{"compound": "Dy1 Ge1 Li1", "space_group": "No. 189", "method": "r²SCAN with spin–orbit coupling", "remark": "The undoped crystal's own electrons and holes change the coefficient by 10 μV/K or more up to 10²⁰ per cm³ at 300 K, up to 10²⁰ at 600 K and up to 10²¹ at 900 K, and the second set's often at heavier doping and lower temperature too. Those values, of which some even have their sign reversed, hang on the overlap, and on giving electrons and holes the same relaxation time. r2SCAN can close a real gap. In the DFT code and without spin-orbit coupling, HSE06 gives these bands no gap", "Seebeck coefficient Sa of the undoped material at 300 K [μV K⁻¹]": 5, "Seebeck coefficient Sa of the undoped material at 600 K [μV K⁻¹]": 25, "Seebeck coefficient Sa of the undoped material at 900 K [μV K⁻¹]": 39, "Sc (undoped, 300 K) [μV K⁻¹]": -62, "Sc (undoped, 600 K) [μV K⁻¹]": -60, "Sc (undoped, 900 K) [μV K⁻¹]": -53}
{"compound": "Ge1 N4 Sr4", "space_group": "No. 14", "method": "DFT-r2SCAN", "cell volume per atom [Å3/atom]": 18.3}
{"compound": "Ba4 Br2 Si3", "space_group": "No. 14", "method": "r²SCAN+rVV10", "elastic constant C46 [GPa]": -3.4}
{"compound": "GeSiS4", "space_group": "I-4", "method": "DFT-r2SCAN", "hydrogenic donor binding energy [meV]": 295.2, "hydrogenic donor radius [angstrom]": 3.3, "hydrogenic acceptor binding energy [meV]": 364.9, "acceptor Bohr radius [angstrom]": 2.7, "static dielectric constant for point-charge screening": 7.6}
{"compound": "In5 Na1 Rh6", "space_group": "No. 12", "method": "DFT-r2SCAN", "mass density [g/cm3]": 10.28, "decomposition energy (negative if stable) [meV per atom]": -7, "cohesive energy [eV atom⁻¹]": 4.23, "N(EF) [per eV per atom]": 0.24}
{"compound": "Ga1 In6 Sn2", "space_group": "No. 12", "method": "DFT-r2SCAN", "400–700 nm absorption cross section per volume of a sphere in water in the small-particle limit [μm²/μm³]": 4.3, "700–1350 nm absorption cross section per volume of a sphere in water in the small-particle limit [μm²/μm³]": 1.2}
{"compound": "Pd1 Zn4 Zr5", "space_group": "No. 123", "method": "DFT-r2SCAN", "incompressibility [GPa]": 119}
{"compound": "hexagonal PtSn(10-11)/hexagonal BN(0001) stack", "method": "r²SCAN+rVV10", "shortest nearest-neighbour distance across the interface [angstrom]": 2.52, "interface dipole barrier [eV]": 1.03}